First-principles data

crystal, space group, theory, computed energy gap for one spin direction [eV]
V3CaRb2F12, No. 166, HSE06 hybrid DFT, 8.81
KNa4Ag3F12, Im-3, HSE06 hybrid DFT, 4.06
cubic perovskite strontium nickelate, -, HSE06 hybrid DFT, 2.81